Computed values

According to r2SCAN+rVV10, the barium platinum antimonide Ba$_{2}$Pt$_{2}$Sb [C2/c, no. 15] has a volume of 26.8 Å³ per atom.
At the HSE06 + SOC level, the In$_{0.3125}$Al$_{0.6875}$P$_{0.9375}$Sb$_{0.0625}$–AlGaAs (Al content 31.25%) heterointerface, pseudomorphic on GaAs(001) shows an electron barrier from the first layer into the second of 0.246 eV, a hole barrier from the first layer into the second of -0.431 eV, a calculated first layer's gap of 1.902 eV and a calculated second layer's gap of 1.718 eV.
According to r²SCAN, the manganese chromium sulfide Mn$_{3}$Cr$_{3}$S$_{8}$ [R$\bar{3}$m, no. 166] has a net moment of 0.93 μB per atom.
At the r²SCAN level, the yttrium scandium sulfide YSc$_{3}$S$_{4}$ [Cmmm, no. 65] shows an elastic constant (C44) of 35.1 GPa, an elastic constant (C55) of 109 GPa and an elastic constant (C66) of 34.5 GPa.
At the r2SCAN+rVV10 level, ZrTeSe$_{4}$ [P2/m, no. 10] shows a nearest neighbours (Zr–Se) of 2.70 Å and a nearest neighbours (Te–Se) of 2.78 Å.
According to r²SCAN, Ba2ZnGa3 [Cm] has a unscreened plasma energy of free electrons of 3.18 eV, a least unscreened plasma energy over polarisations of 2.96 eV, a lowest plasmon of 10.80 eV, a sunlight absorbed by an opaque piece of 46 %, a daylight through a 10 nm film of 18 % and a width of hyperbolic range of 0.00 eV.
At the HSE06 level, SnHgCu₂Te₂Se₂ [Fmm2, No. 42] shows an energy of mixing from Cu2HgSnTe4 and Cu2HgSnSe4 in the I-42m structure of 16.34 meV/atom.
According to r2SCAN+rVV10, a HgCdTe$_{2}$(001) (P$\bar{4}$m2) [zincblende (100)]/InSb(100) (F$\bar{4}$3m) junction has a shortest distance across of 2.76 Å.
At the r²SCAN level, Na4Ga3Ge3O12Cl [P-43n] (at 600 K) shows a cubic forces at classical thermal displacements percent of harmonic of 24, a four phonon percent of heat carrying phonons scattering of 22 and a tunnelling percent of conductivity of 26.
At the r²SCAN level, Mg$_{2}$Cu$_{4}$Al$_{3}$ intermetallic [Cmce, no. 64] shows a wavelength (dip in reflectance) of 550 nm and a reflectance (dip in reflectance) of 54 %.
According to r2SCAN+rVV10, the lanthanum yttrium indium oxide La$_{2}$YInO [P4/mmm, no. 123] has a colour CIELAB (L*) of 79, a colour CIELAB (a*) of 3, a colour CIELAB (b*) of 4 and a colour CIELAB (C*) of 6.
At the r²SCAN level, the cadmium zinc iodide CdZnI$_{4}$ [P$\bar{4}$3n, no. 218] shows a volume of 53.1 Å³ per atom.
At the r²SCAN level, ZrTaGa2 [Pnma] shows a field gradient Vzz (Zr) of 7.85 ×10²¹ V/m², a field gradient's asymmetry (Zr) of 0.61, a quadrupole coupling size (Zr) of 33.4 MHz, a highest NQR line (Zr) of 9.44 MHz, a field gradient Vzz (Ta) of -10.7 ×10²¹ V/m² and a field gradient's asymmetry (Ta) of 0.54.
According to r²SCAN, SrAl intermetallic [Cmcm, no. 63] has a plasma frequency of 2.99 eV, a rms Fermi velocity of 3.97 ×10⁵ m/s, a resistivity times mean free path of 23.4 ×10⁻¹⁶ Ω m², a lowest plasma frequency of 2.34 eV, a highest plasma frequency of 3.60 eV and a resistivity times mean free path along best axis of 16.2 ×10⁻¹⁶ Ω m².
According to HSE06 + SOC, valence-band holes in potassium yttrium sulfide KYS$_{2}$ [R$\bar{3}$m, no. 166] has a Seebeck coefficient at 300 K (doping 1e+18 per cm³) of 508 μV/K, a Seebeck coefficient at 300 K (doping 1e+19 per cm³) of 316 μV/K, a Seebeck coefficient at 300 K (doping 1e+20 per cm³) of 162 μV/K and a Seebeck coefficient at 300 K (doping 1e+21 per cm³) of 48 μV/K.
According to r2SCAN+rVV10, a substitutional manganese impurity at the palladium site in TaPd intermetallic [P4/nmm, no. 129] (on 1 of 16 sublattice sites) has a density of states within about 0.4 eV of the Fermi level of 0.535 states/eV per atom.
According to r²SCAN, O3-sodium cobalt oxide [R$\bar{3}$m, no. 166] has a net moment of 0.00 μB per atom.
According to r²SCAN, the calcium nickel zinc germanide Ca$_{2}$Ni$_{4}$ZnGe$_{3}$ [P$\bar{4}$m2, no. 115] has a colour CIELAB (L*) of 80, a colour CIELAB (a*) of 2, a colour CIELAB (b*) of 6 and a colour CIELAB (C*) of 6.
At the r²SCAN level, the (1 0 1) face of nickel chromium selenide Ni$_{2}$CrSe$_{4}$ [C2/m, no. 12] shows a work function of 5.43 eV.
At the r²SCAN level, YSc$_{2}$Ru intermetallic [Immm, no. 71] shows a resistivity times mean free path along worst axis of 23.8 ×10⁻¹⁶ Ω m².
According to r²SCAN, V11ReSi4 [P-42m] has a density of 6.95 g/cm³, an energy above competing phases of 3 meV/atom, a cohesive energy of 5.40 eV/atom and a states at Fermi level of 1.22 per eV per atom.
According to r2SCAN+rVV10, AgCrP$_{2}$Se$_{6}$ [C2, no. 5] has a barrier to sliding of 1.41 meV/Å².
At the MACE-MPA-0 (machine-learned potential) level, Sr$_{2}$CdZnO$_{2}$Se$_{2}$ [P3m1, no. 156] shows an energy of formation of -1.80 eV per atom.
According to r2SCAN+rVV10, MgCl2 on ZrSe3 has a binding energy of 11.3 meV/Å², a spacing of 3.52 Å and an interface dipole of -0.0622 eV.
According to r²SCAN, a configurationally random alloy of Sr$_{0.5}$Ba$_{0.5}$Cu$_{2}$Ga [R$\bar{3}$m, no. 166] has a volume of 21.6 Å³ per atom.
At the r2SCAN shifted to the HSE06 gap level, the potassium tantalum niobium oxide K$_{2}$TaNbO$_{6}$ [P4mm, no. 99] shows an onset of direct absorption at 1 per μm of 4.01 eV, a calculated onset above band gap of 0.81 eV, an onset of direct absorption at 10 per μm of 4.18 eV, a direct absorption at 589 nm of 0.00 per μm and an efficiency of an ideal solar cell 0.5 μm thick by direct absorption of 0.0 %.
At the r2SCAN + SOC level, the gallium aluminum phosphide GaAlP$_{2}$ [R3m, no. 160] shows a valence split off energy of 0.072 eV, a valence spin splitting of 0.00 meV and a conduction spin splitting of 2 meV.
According to r2SCAN+rVV10 shifted to the HSE06 gap, CsHgAsS$_{3}$ [P2$_{1}$/c, no. 14] has a refractive index at long wavelengths of 2.31, an electronic permittivity of 5.33, a refractive index at 589 nm of 2.46, a birefringence at long wavelengths of 0.193, a birefringence at 589 nm of 0.260 and a Abbe number of 9.7.
At the r²SCAN level, La8Al2W14O51 [P-3] shows a volume of 13.1 Å³ per atom.
At the r²SCAN level, KEu(CO$_{3}$)$_{2}$ [C2/c, no. 15] shows a mean electron mass of 13.00 electron masses.
According to r²SCAN, the copper cobalt aluminum selenide CuCoAlSe$_{4}$ [P4$_{1}$22, no. 91] (calculated at 300 K) has a frequency below which heat is carried in 100 nm grains (50%) of 55 cm-1 and a frequency below which heat is carried in 100 nm grains (90%) of 119 cm-1.
At the r²SCAN level, MnCuAu$_{2}$ intermetallic [I4/mmm, no. 139] shows a net moment of 0.00 μB per atom.